First-principles data

crystal & space group & functional & unit cell volume (Z = 2) [Å³] & volume per atom [Å³] \\
\hline
Li$_2$AgH$_2$ & I4/mmm & DFT (r2SCAN) & 99.80 & 9.980 \\